{"formula": "Sc3Ir2Si4", "sg": "Pnma", "xc": "r2SCAN meta-GGA", "DOS(EF) [per eV per atom]": 0.38}
{"formula": "HfTi3C2", "sg": "P-3m1, no. 164", "xc": "r2SCAN meta-GGA", "DOS(EF) [per eV per atom]": 0.65}
{"formula": "MgMnGa", "sg": "P21/m, no. 11", "xc": "r2SCAN meta-GGA", "DOS(EF) [per eV per atom]": 0.29}
{"formula": "Ba3Bi2InO9", "sg": "P-3m1, no. 164", "xc": "r2SCAN meta-GGA", "DOS(EF) [per eV per atom]": 0.056}
{"formula": "Au2InAl", "sg": "R-3m, no. 166", "xc": "r2SCAN meta-GGA", "DOS(EF) [per eV per atom]": 0.33}
{"formula": "Hg3Ga2I2", "sg": "P2/m", "xc": "r2SCAN+rVV10", "DOS(EF) [per eV per atom]": 0.21}
{"formula": "FeIr5", "sg": "P4/mmm, no. 123", "xc": "r2SCAN meta-GGA", "DOS(EF) [per eV per atom]": 0.79}
{"formula": "ZrPd2Ag", "sg": "Pmmn, no. 59", "xc": "r2SCAN meta-GGA", "DOS(EF) [per eV per atom]": 0.42}